Calculated properties

1. WIn₃O₇ [P1, triclinic]: r2SCAN+U distance between the nearest tungsten and oxygen atoms 1.86 Å, distance between the nearest indium and oxygen atoms 2.10 Å
2. AlRuTi [Cmcm, orthorhombic]: DFT (r2SCAN) distance between the nearest titanium and ruthenium atoms 2.58 Å, distance between the nearest ruthenium and aluminum atoms 2.63 Å
3. Zn₅Au₄Ag₂ [C2/m, monoclinic]: DFT (r2SCAN) distance between the nearest gold and zinc atoms 2.55 Å, distance between the nearest silver and zinc atoms 2.73 Å
4. Cu₆MgCa₁₂ [Im3̄, cubic]: DFT (r2SCAN) first-neighbor distance r(Cu–Cu) 2.37 Å, distance between the nearest calcium and copper atoms 2.92 Å, distance between the nearest calcium and magnesium atoms 3.71 Å
5. MnO₃Cl [Cmc2₁, orthorhombic]: r2SCAN+rVV10 distance between the nearest manganese and oxygen atoms 1.56 Å, distance between the nearest manganese and chlorine atoms 2.08 Å
6. InZnNaCl₄ [P2₁/m, monoclinic]: r2SCAN+rVV10 distance between the nearest zinc and chlorine atoms 2.25 Å, distance between the nearest sodium and chlorine atoms 2.77 Å, distance between the nearest indium and chlorine atoms 2.97 Å
7. Ti2PtP2 [P63/mmc]: DFT (r2SCAN) distance between the nearest platinum and phosphorus atoms 2.22 Å, distance between the nearest titanium and phosphorus atoms 2.53 Å
8. La2Ir4AuSb3 [P-4m2]: DFT (r2SCAN) distance between the nearest iridium and antimony atoms 2.52 Å, distance between the nearest iridium and gold atoms 2.68 Å, distance between the nearest lanthanum and iridium atoms 3.31 Å
9. AcSeI [P4/nmm, tetragonal]: r2SCAN+rVV10 distance between the nearest actinium and selenium atoms 3.10 Å, distance between the nearest actinium and iodine atoms 3.57 Å
10. AuTeO₄ [Cmmm, orthorhombic]: r2SCAN+rVV10 distance between the nearest tellurium and oxygen atoms 1.96 Å, distance between the nearest gold and oxygen atoms 2.06 Å
11. LiMnPO4 [Pnma]: r2SCAN+U distance between the nearest phosphorus and oxygen atoms 1.52 Å, distance between the nearest lithium and oxygen atoms 2.09 Å, distance between the nearest manganese and oxygen atoms 2.13 Å
12. AlLa₄Ge [F4̄3m, cubic]: DFT (r2SCAN) distance between the nearest lanthanum and germanium atoms 3.04 Å, first-neighbor distance r(Al–Al) 3.06 Å, distance between the nearest lanthanum and aluminum atoms 3.41 Å
13. SrGdO₄B [Pnma, orthorhombic]: DFT (r2SCAN) distance between the nearest boron and oxygen atoms 1.38 Å, distance between the nearest gadolinium and oxygen atoms 2.25 Å, distance between the nearest strontium and oxygen atoms 2.38 Å
14. CaScAsO [Pmma]: DFT (r2SCAN) distance between the nearest scandium and oxygen atoms 2.05 Å, distance between the nearest calcium and oxygen atoms 2.23 Å, distance between the nearest scandium and arsenic atoms 2.88 Å
15. ZrY [Cmcm, orthorhombic]: DFT (r2SCAN) first-neighbor distance r(Zr–Zr) 2.91 Å, distance between the nearest yttrium and zirconium atoms 3.30 Å
16. AuNi₄Pu [F4̄3m, cubic]: DFT (r2SCAN) first-neighbor distance r(Ni–Ni) 2.44 Å, distance between the nearest nickel and gold atoms 2.88 Å, distance between the nearest plutonium and nickel atoms 2.88 Å
17. Ba₂MnAs₂O₈ [P1̄, triclinic]: r2SCAN+U distance between the nearest arsenic and oxygen atoms 1.69 Å, distance between the nearest manganese and oxygen atoms 2.10 Å, distance between the nearest barium and oxygen atoms 2.69 Å
18. RhNi₂La₆ [P2₁/c, monoclinic]: DFT (r2SCAN) distance between the nearest lanthanum and rhodium atoms 2.77 Å, distance between the nearest lanthanum and nickel atoms 2.78 Å
19. Mn4SnSb3 [P-6m2]: DFT (r2SCAN) distance between the nearest manganese and antimony atoms 2.78 Å, distance between the nearest manganese and tin atoms 2.78 Å
20. L12 Ni3Pt [Pm-3m]: DFT (r2SCAN) first-neighbor distance r(Ni–Ni) 2.56 Å, distance between the nearest nickel and platinum atoms 2.56 Å
21. Sn₄Rh₂Sm [Pnma, orthorhombic]: DFT (r2SCAN) distance between the nearest rhodium and tin atoms 2.69 Å, distance between the nearest samarium and tin atoms 3.16 Å
22. Pt₈Sr₂Ge [Amm2, orthorhombic]: DFT (r2SCAN) distance between the nearest platinum and germanium atoms 2.34 Å, first-neighbor distance r(Pt–Pt) 2.65 Å, distance between the nearest strontium and platinum atoms 3.10 Å
23. Ti₃Nd₂BaO₁₀ [Cmcm, orthorhombic]: DFT (r2SCAN) distance between the nearest titanium and oxygen atoms 1.75 Å, distance between the nearest neodymium and oxygen atoms 2.41 Å, distance between the nearest barium and oxygen atoms 2.66 Å
24. Ag₂BaF₆ [C2/c, monoclinic]: DFT (r2SCAN) distance between the nearest silver and fluorine atoms 2.05 Å, distance between the nearest barium and fluorine atoms 2.60 Å
25. Zr₂LiNa₃S₆ [C2/m, monoclinic]: DFT (r2SCAN) distance between the nearest zirconium and sulfur atoms 2.57 Å, distance between the nearest lithium and sulfur atoms 2.70 Å, distance between the nearest sodium and sulfur atoms 2.78 Å
26. GaNiZnO₄ [C2/c, monoclinic]: r2SCAN+U distance between the nearest nickel and oxygen atoms 1.90 Å, distance between the nearest gallium and oxygen atoms 1.95 Å, distance between the nearest zinc and oxygen atoms 1.96 Å
27. BiY₆P₂S₃ [C2/m, monoclinic]: DFT (r2SCAN) distance between the nearest yttrium and sulfur atoms 2.74 Å, distance between the nearest yttrium and phosphorus atoms 2.78 Å, distance between the nearest yttrium and bismuth atoms 3.00 Å
28. PtTl₂Na₂O₆ [C2/m, monoclinic]: DFT (r2SCAN) distance between the nearest platinum and oxygen atoms 2.01 Å, distance between the nearest thallium and oxygen atoms 2.28 Å, distance between the nearest sodium and oxygen atoms 2.37 Å
29. InCu₂Rb₃F₉ [C2/m, monoclinic]: DFT (r2SCAN) distance between the nearest copper and fluorine atoms 2.00 Å, distance between the nearest indium and fluorine atoms 2.07 Å, distance between the nearest rubidium and fluorine atoms 2.82 Å
30. MgLaBa₂ [P4mm, tetragonal]: DFT (r2SCAN) distance between the nearest lanthanum and magnesium atoms 3.42 Å, distance between the nearest barium and magnesium atoms 3.79 Å, distance between the nearest barium and lanthanum atoms 3.99 Å
31. CrY₃C₃ [Cmcm, orthorhombic]: DFT (r2SCAN) distance between the nearest chromium and carbon atoms 1.83 Å, distance between the nearest yttrium and carbon atoms 2.46 Å
32. HgSr₄I₈ [Cm, monoclinic]: r2SCAN+rVV10 distance between the nearest strontium and iodine atoms 3.25 Å, distance between the nearest mercury and iodine atoms 4.05 Å